DFT results

Task: estimate the r2SCAN result for CaRh4Ga6 in P-6m2.
Answer: ε′(633 nm) -6.2 and ε2 at 633 nm 18

Q: What does r2SCAN give for Sc4P3Te in P63/mmc?
A: The reflectivity (450 nm) is 41 %, the reflectivity (550 nm) is 37 %, the reflectivity (633 nm) is 36 % and the reflectivity (650 nm) is 35 %.